Computed values

Crystal & Symmetry & Case & Functional & Remark & Result & experimental value \\
\hline
CoPdAu$_2$In & P3m1, No. 156 & - & LDA & - & density of electronic states g(E) within roughly 0.4 eV on either side of the Fermi level 1.026 states/eV per atom; maximum spin magnetic moment on a single atom 1.688 Bohr magnetons & - \\
Y$_6$InGa$_2$P$_3$ & C2/m, No. 12 & - & r2SCAN & - & density of electronic states g(E) within roughly 0.4 eV on either side of the Fermi level 0.437 states/eV per atom; G$_H$ 37.98 GPa; aggregate Young's modulus Y (VRH) 95.90 GPa; highest Γ-point phonon frequency of the simulation cell 313.5 cm⁻¹; mixing energy relative to Y$_2$InP and Y$_2$GaP in the R$\bar{3}$m structure 10.65 meV atom⁻¹; isotropic Poisson ratio (VRH) 0.262 & - \\
Ta$_2$WCo$_{12}$ & I4/m, No. 87 & - & MS0 & - & density of electronic states g(E) within roughly 0.4 eV on either side of the Fermi level 0.697 states/eV per atom; DOS spin polarization near E$_F$ -47.40 %; maximum spin magnetic moment on a single atom 1.501 Bohr magnetons & - \\
Y2MnPt3Al4 & C222 & Tl substituting for Al (site 2 of 3), 1 in 12 & HSE06 & - & density of electronic states g(E) within roughly 0.4 eV on either side of the Fermi level 0.472 states/eV per atom; DOS spin polarization near E$_F$ -2.67 %; total magnetic moment per cell 11.24 Bohr magnetons; maximum spin magnetic moment on a single atom 4.154 Bohr magnetons & - \\
CoNiAgAl$_3$ & I4/mmm, No. 139 & I4/mmm order with 80% unlike pairs & HSE06 & - & density of electronic states g(E) within roughly 0.4 eV on either side of the Fermi level 0.357 states/eV per atom & - \\
tantalum diboride & P$\bar{3}$m1, No. 164 & Zn$_\text{Ta}$ defect, 1 in 18 & PBEsol & - & density of electronic states g(E) within roughly 0.4 eV on either side of the Fermi level 0.304 states/eV per atom & - \\
Cu3Au-type PtCu$_3$ & - & Au$_\text{Pt}$ defect, 1 in 8 & r2SCAN+SOC & - & density of electronic states g(E) within roughly 0.4 eV on either side of the Fermi level 0.387 states/eV per atom & - \\
SrMg$_4$Ge$_3$ & P4/mmm, No. 123 & - & PBEsol & - & density of electronic states g(E) within roughly 0.4 eV on either side of the Fermi level 0.204 states/eV per atom & - \\
copper iron tin sulphide & I$\bar{4}$2m, No. 121 & Zn$_\text{Cu}$ defect, 1 in 8 & PBEsol & not the ground state; doubtful: the moment doesn't fit the electron count, so bands are partly filled on this k-mesh & density of electronic states g(E) within roughly 0.4 eV on either side of the Fermi level 0.395 states/eV per atom; DOS spin polarization near E$_F$ -49.96 %; total magnetic moment per cell 14.51 Bohr magnetons; maximum spin magnetic moment on a single atom 2.874 Bohr magnetons & - \\
bcc elemental tantalum & - & - & LDA+SOC & - & density of electronic states g(E) within roughly 0.4 eV on either side of the Fermi level 1.406 states/eV per atom & - \\
Ni$_2$AgTe$_3$ & P$\bar{3}$m1, No. 164 & neutral V$_\text{Ag}$ defect, 36-atom cell & PBEsol & - & density of electronic states g(E) within roughly 0.4 eV on either side of the Fermi level 0.428 states/eV per atom & - \\
WCoGe & Pnma & - & r2SCAN+rVV10 & - & density of electronic states g(E) within roughly 0.4 eV on either side of the Fermi level 0.647 states/eV per atom & - \\
Nb2Fe3Co & P63/mmc & - & PBEsol & - & density of electronic states g(E) within roughly 0.4 eV on either side of the Fermi level 1.305 states/eV per atom; DOS spin polarization near E$_F$ 7.40 %; maximum spin magnetic moment on a single atom 0.959 Bohr magnetons; magnetocrystalline anisotropy energy E$_{MCA}$ (positive favors an easy axis) 0.012 meV atom⁻¹; E$_{MCA}$/V (easy axis positive) 0.152 MJ/m³; orbital magnetic moment μ$_L$ of the most magnetic species 0.026 Bohr magnetons & - \\
TiMo$_2$CrC$_4$ & Pmm2, No. 25 & - & r2SCAN & - & density of electronic states g(E) within roughly 0.4 eV on either side of the Fermi level 0.459 states/eV per atom; DOS spin polarization near E$_F$ -3.87 %; maximum spin magnetic moment on a single atom 0.355 Bohr magnetons & - \\
CdSc2Zn & P4/mmm & - & r2SCAN & - & density of electronic states g(E) within roughly 0.4 eV on either side of the Fermi level 0.750 states/eV per atom; highest Γ-point phonon frequency of the simulation cell 226.8 cm⁻¹ & - \\
CdPbGeO$_4$ & Pmc2$_1$, No. 26 & - & PBEsol & - & density of electronic states g(E) within roughly 0.4 eV on either side of the Fermi level 0.135 states/eV per atom; G$_H$ 33.01 GPa; aggregate Young's modulus Y (VRH) 85.11 GPa; isotropic Poisson ratio (VRH) 0.289; polycrystalline longitudinal elastic wave velocity v$_l$ 3.772 km/s; shear sound speed (polycrystalline) 2.054 km/s & - \\
AgCu$_3$Au$_3$In & P$\bar{6}$m2, No. 187 & 3 + 3 superlattice & r2SCAN & doubtful: the k-mesh, or the interpolation on it, may be too coarse & density of electronic states g(E) within roughly 0.4 eV on either side of the Fermi level 0.257 states/eV per atom & - \\
Pt$_{16}$BiAs & C2/m, No. 12 & - & LDA & - & density of electronic states g(E) within roughly 0.4 eV on either side of the Fermi level 0.997 states/eV per atom & - \\
Ti3Ni2Au3 & P-62m & - & rev-vdW-DF2 & - & density of electronic states g(E) within roughly 0.4 eV on either side of the Fermi level 0.911 states/eV per atom & - \\
BaRu$_2$O$_6$ & P$\bar{3}$1m, No. 162 & - & HSE06 & doubtful: the average over energy may be far from the value at the Fermi level itself, and can even change the other way & density of electronic states g(E) within roughly 0.4 eV on either side of the Fermi level 0.391 states/eV per atom & - \\
SrYPb$_6$ & Fm$\bar{3}$m, No. 225 & Ag$_\text{Pb}$ defect, 1 in 24 & PBEsol & - & density of electronic states g(E) within roughly 0.4 eV on either side of the Fermi level 0.433 states/eV per atom & - \\
Ge$_5$Si$_5$C$_2$ & Cm, No. 8 & +2.4% uniaxial strain along [010], other dimensions held & BLYP & - & density of electronic states g(E) within roughly 0.4 eV on either side of the Fermi level 0.105 states/eV per atom & - \\
L10 CrPt & - & - & r2SCAN+SOC & - & density of electronic states g(E) within roughly 0.4 eV on either side of the Fermi level 1.098 states/eV per atom; maximum spin magnetic moment on a single atom 3.064 Bohr magnetons; largest magnitude of the atomic orbital moment μ$_L$ 0.045 Bohr magnetons & CrPt (CuAu (L1_0) type, P4/mmm): ordered moment 2.24 μB (for Cr, 298 K, neutron diffraction) \\
Au$_8$In$_3$ & C2/m, No. 12 & neutral H$_\text{i}$ defect, 33-atom cell & PBEsol & - & density of electronic states g(E) within roughly 0.4 eV on either side of the Fermi level 0.276 states/eV per atom & - \\
Mg$_7$In$_2$ & P$\bar{3}$1m, No. 162 & neutral Mg$_\text{In}$ defect, 27-atom cell & WC & - & density of electronic states g(E) within roughly 0.4 eV on either side of the Fermi level 0.391 states/eV per atom & - \\
MgRuIrGe & F-43m & Li substituting for Mg, 1 in 8 & r2SCAN & - & density of electronic states g(E) within roughly 0.4 eV on either side of the Fermi level 0.463 states/eV per atom & - \\
Ba$_6$Ca$_2$Ru$_4$O$_{17}$Cl & C2/m, No. 12 & - & OFR2 & - & density of electronic states g(E) within roughly 0.4 eV on either side of the Fermi level 0.597 states/eV per atom & - \\
YSc$_6$N$_7$ & Immm, No. 71 & S$_\text{N}$ defect (site 4 of 4), 1 in 14 & PBEsol & - & density of electronic states g(E) within roughly 0.4 eV on either side of the Fermi level 0.084 states/eV per atom & - \\
Ni3GeS4 & I-42m & Cr substituting for Ni (site 1 of 2), 1 in 12 & r2SCAN & - & density of electronic states g(E) within roughly 0.4 eV on either side of the Fermi level 0.678 states/eV per atom; DOS spin polarization near E$_F$ 13.76 %; maximum spin magnetic moment on a single atom 3.163 Bohr magnetons & - \\
CmCdO$_2$ & P4/mmm, No. 123 & - & HSEsol & doubtful & density of electronic states g(E) within roughly 0.4 eV on either side of the Fermi level 0.244 states/eV per atom; DOS spin polarization near E$_F$ 3.89 % & - \\
CaCu$_4$Si$_3$ & P4/mmm, No. 123 & Bi$_\text{Si}$ defect (5-fold site), 1 in 12 & r2SCAN+SOC & - & density of electronic states g(E) within roughly 0.4 eV on either side of the Fermi level 0.325 states/eV per atom & - \\
V$_4$Au$_2$CN & P$\bar{3}$m1, No. 164 & B$_\text{C}$ defect, 1 in 4 & r2SCAN+rVV10 & - & density of electronic states g(E) within roughly 0.4 eV on either side of the Fermi level 0.652 states/eV per atom & - \\